tetragonal Mn5FeIr4 [I41md, tetragonal] / DFT-r2SCAN / cell volume V 540.4 Å³ / number of atoms in the cell 40 / volume per atom 13.51 Å³
orthorhombic Hf2ZrCoNi2Al3 [Amm2, orthorhombic] / DFT-r2SCAN / unit cell volume (18 atoms) 279.0 Å³
delafossite CuGaO2 [R-3m] / DFT (LDA) / cell volume (hexagonal axes) 126.4 Å³ / number of formula units Z 3 / volume per atom 10.53 Å³
tetragonal Sr2Ni3IrAs4 [P-4m2, tetragonal] / DFT-r2SCAN / volume of the conventional unit cell (Z = 1) 175.4 Å³
triclinic Ga2AlIn3N6 [P1, triclinic] / MACE-MPA-0+D3(BJ) (machine-learned potential) / volume of the unit cell 157.9 Å³ / number of formula units Z 1
trigonal InGaAl4N6 [P3m1, trigonal] / PET-MAD-S 1.6 (machine-learned potential) / unit-cell volume (12 atoms) 136.7 Å³ / volume per atom 11.40 Å³
tetragonal Be2SeTe [I-42d, tetragonal] / DFT-r2SCAN / conventional cell volume 316.8 Å³ / number of formula units Z 4 / volume per atom 19.80 Å³
Na4ErY3Se8 [R-3m] / r²SCAN+rVV10 / unit cell volume (hexagonal axes, Z = 3) 1200 Å³
tetragonal WRu6 [I4/mmm, tetragonal] / PET-OMat-S (machine-learned potential) / unit cell volume (14 atoms) 198.4 Å³
orthorhombic Li9Bi2Sb [Immm, orthorhombic] / DFT-r2SCAN / volume of the unit cell (Z = 2) 440.9 Å³
monoclinic CuNOF4 [P21/m, monoclinic] / r²SCAN+rVV10 / unit cell volume 164.9 Å³ / number of atoms in the cell 14
orthorhombic Ba2PtBi2 [Imm2, orthorhombic] / DFT-PBE / unit cell volume (Z = 2) 356.0 Å³
Sr2Ag2ZrS5 [C2/m] / optB88-vdW / cell volume 457.2 Å³ / number of atoms in the cell 20
ZnPbP2 [Aem2] / PET-OMat-S (machine-learned potential) / unit cell volume 787.7 Å³ / number of atoms in the cell 32
orthorhombic Cs2Na2HfS4 [C222, orthorhombic] / DFT-PBEsol / unit cell volume 595.9 Å³ / number of formula units Z 2
Ag2CdHfSe2Te2 [Fmm2] / DFT-r2SCAN / conventional cell volume (32 atoms) 981.3 Å³